DFT results

MgPbCaCl6 [P-31c, trigonal] was studied in r²SCAN shifted to the HSE06 gap+SOC, where its ordinary refractive index at 589 nm equals 1.90 and its real part of the refractive index for E ∥ c at 589 nm equals 1.88.